YCo2Mg3 (P6/mmm, hexagonal) by r2SCAN+rVV10 (remark: another spin order may be lower) => magnetic moment per formula unit 3.19 μB
CdCr2B2O7 (Pmn21) by PBE+U (remark: another spin order may be lower) => magnetic moment per formula unit 6.0 μB
PdSb (P213) by DFT-r2SCAN => magnetic moment per formula unit 0.00 μB
Ba4Au7GaF32 (P1) by DFT-r2SCAN => magnetic moment per formula unit 0.00 μB
TiPd2 (I4/mmm) by DFT-r2SCAN => magnetic moment per formula unit 0.00 μB
Ca2RhH7 (Fm-3m, cubic) by DFT-r2SCAN => magnetic moment per formula unit 0.00 μB
Rb4CuZn3F12 (I4/mmm, tetragonal) by r2SCAN+U => magnetic moment per formula unit 1.0 μB
C32H30CoN2O10 (P-1, triclinic) by r2SCAN+rVV10 => magnetic moment per formula unit 3.0 μB
BaPb3Se4 (I4/mmm, tetragonal) by r2SCAN+rVV10 => magnetic moment per formula unit 0.00 μB
Nb3Te4 (P6_3/m, hexagonal) by DFT-r2SCAN => magnetic moment per formula unit 0.00 μB
Na2CdPb (F-43m, cubic) by DFT-r2SCAN => magnetic moment per formula unit 0.00 μB
Y6MnCoSn (Immm, orthorhombic) by DFT-PBE (remark: another spin order may be lower) => magnetic moment per formula unit 1.12 μB